Computed values

With r²SCAN, we obtain for orthorhombic ScCrMn (Amm2) a formation energy relative to the convex hull of 44 meV atom⁻¹, a cohesive energy of 3.61 eV per atom, a total density of states (TDOS) at EF of 0.78 per eV per atom, a bare electronic specific heat coefficient γ of 5.49 mJ/(mol K²) and a density of 4.79 g/cm^3.
Calculations on tetragonal Ti3CoIr2 (P4/mmm) with r²SCAN yield a formation energy relative to the convex hull of 47 meV atom⁻¹, a cohesive energy of 6.27 eV per atom, a total density of states (TDOS) at EF of 0.69 per eV per atom, a bare electronic specific heat coefficient γ of 9.72 mJ/(mol K²), a density of 11.3 g/cm^3 and a SOC-corrected formation energy of -0.757 eV per atom.
With PBEsol+DMFT, we obtain for hexagonal Mo3InO9 (P6mm) a Sommerfeld coefficient γ of 33.85 mJ/(mol K²).
With r²SCAN, we obtain for orthorhombic hafnium diphosphide (HfP2) (Pnma) a Cv (T = 50 K) of 11.7 J/(mol K), a Cv (T = 100 K) of 33.6 J/(mol K), a Cv (T = 200 K) of 58.2 J/(mol K), a Cv (T = 298 K) of 66.6 J/(mol K), a Cv (T = 600 K) of 72.6 J/(mol K) and a Cv (T = 1000 K) of 74.1 J/(mol K).